DFT results

| crystal | space group | method | result |
|---|---|---|---|
| CdCu2O3 | P2/m | r2SCAN meta-GGA | unit-cell volume (Z = 1) 70.00 Å³; volume per atom 11.67 Å³ |
| V₄Co₄Si₃Ge | P-43m | HSE06 hybrid DFT | unit cell volume 155.0 Å³; number of formula units Z 1; volume per atom 12.92 Å³ |
| SrAu₂In | R-3m | SOGGA11 | volume of the unit cell (hexagonal axes, 12 atoms) 331.7 Å³ |
| LaCeRu2Sn2 | Cm | r2SCAN meta-GGA | cell volume V (Z = 2) 283.0 Å³ |
| MnCoPt₂Ni₂ | P2/m | r2SCAN meta-GGA | volume of the conventional unit cell 77.55 Å³; number of atoms in the cell 6; volume per atom 12.92 Å³ |
| Ba₆SrZr(BO₃)₆ | R-3 | r2SCAN meta-GGA | unit cell volume (hexagonal axes, 96 atoms) 1404 Å³ |
| GaAl₂As₃ | Cm | DFT (PBEsol) | cell volume V 275.9 Å³; number of atoms in the cell 12; volume per atom 22.99 Å³ |
| Nb₆AlSnC₂ | Fm-3m | SOGGA | cell volume (Z = 4) 626.1 Å³ |
| CaBi₂O₄ | C2/m | r2SCAN+rVV10 | unit-cell volume 236.6 Å³; number of atoms in the cell 14; volume per atom 16.90 Å³ |
| BaAu3Tl3 | Pmmn | SevenNet-l3i5 (machine-learned potential) | cell volume (14 atoms) 395.3 Å³ |
| Ba₂ZrSnO₆ | P4/mmm | DFT (PBEsol) | volume of the unit cell (Z = 1) 144.3 Å³ |
| CeAuGe | P63mc | r2SCAN meta-GGA | volume of the conventional unit cell (Z = 2) 138.1 Å³ |